Computed values

## Co₂TeO₆ (P4₂/mnm)
r2SCAN+U results
dE_g/dP: 13.8 meV/GPa
calculated derivative of the band gap with respect to ln V: -3.33 eV
calculated volume deformation potential of the minimum direct band gap: -3.41 eV
bulk modulus: 242 GPa

## CaAg₂NiF₆ (Pmmn)
r2SCAN+U results
dE_g/dP: -29.3 meV/GPa
calculated derivative of the band gap with respect to ln V: 1.85 eV
calculated volume deformation potential of the minimum direct band gap: 1.89 eV
logarithmic derivative of the magnetic moment with respect to volume: -0.02
bulk modulus: 63.0 GPa